When BaCaMgZn [F-43m] is calculated with DFT (r2SCAN), the DOS(E_F) is 0.80 per eV per atom. When SrPtZn2Sn [Imm2] is calculated with DFT (r2SCAN), the DOS(E_F) is 0.48 per eV per atom. When C11b FeAl2 is calculated with DFT (r2SCAN), the DOS(E_F) is 0.007 per eV per atom. We ran DFT (r2SCAN) on La3P2O [Pnma] and found that its DOS(E_F) is 0.76 per eV per atom. When LaPd4Ge [Cmmm] is calculated with DFT (r2SCAN), the DOS(E_F) is 0.47 per eV per atom. When Ag5Br4Cl2 [C2/m] is calculated with r²SCAN+rVV10, the DOS(E_F) is 0.62 per eV per atom. When SrZrTe4 [Cmcm] is calculated with r²SCAN+rVV10, the DOS(E_F) is 0.40 per eV per atom. We ran DFT (r2SCAN) on CoIr2Te6 [C2/m] and found that its DOS(E_F) is 0.26 per eV per atom. We ran DFT (r2SCAN) on GdNi4As2 [P42/mnm] and found that its DOS(E_F) is 0.73 per eV per atom. We ran DFT (r2SCAN) on Sc2RhAl3 [P63/mmc] and found that its DOS(E_F) is 0.31 per eV per atom. We ran DFT (r2SCAN) on BaCu3S3 [R-3] and found that its DOS(E_F) is 0.60 per eV per atom. When Sr2Pd4GaSn3 [P-4m2] is calculated with DFT (r2SCAN), the DOS(E_F) is 0.51 per eV per atom.